First-principles data

NaTlCl4 (I41/a); r2SCAN meta-GGA; net moment per formula unit 0.00 μB
tetragonal silver aluminum selenide (P-4m2, #115); r2SCAN+rVV10; net moment per formula unit 0.00 μB
CdCN2 (R-3m); r2SCAN meta-GGA; net moment per formula unit 0.00 μB
L10 CoPt (P4/mmm, #123); DFT (PBE) (remark: not the ground state); net moment per formula unit 0.00 μB
orthorhombic Ti3LiK2As4 (C222, #21); r2SCAN meta-GGA (remark: the magnetic order is undecided); net moment per formula unit 3.0 μB
orthorhombic TiScBN (Cmcm, #63); r2SCAN meta-GGA; net moment per formula unit 0.00 μB
Mn2RuPd3Pt6 (P-3m1); r2SCAN meta-GGA; net moment per formula unit 13.46 μB
trigonal ZnSr3As2O9 (P-3m1, #164); r2SCANh; net moment per formula unit 0.00 μB
orthorhombic Pd2CuF11 (Ibam, #72); r2SCAN+rVV10; net moment per formula unit 0.00 μB
tetragonal Al6Fe5Mn (P4/mmm, #123); DFT (PBEsol); net moment per formula unit 5.37 μB
monoclinic Fe2Rb3S4 (P21/m, #11); r2SCAN meta-GGA; net moment per formula unit 0.00 μB
tetragonal TiErGe (P4/nmm, #129); r2SCAN meta-GGA; net moment per formula unit 3.48 μB
monoclinic SnGaInO5 (P2/m, #10); r2SCAN meta-GGA; net moment per formula unit 0.00 μB
orthorhombic CaPoO3 (Pnma, #62); r2SCAN meta-GGA; net moment per formula unit 0.00 μB
RbNiVO4 (R-3); r2SCAN+U; net moment per formula unit 0.00 μB
tetragonal BiMnCs (P4/nmm, #129); DFT-LDA; net moment per formula unit 0.00 μB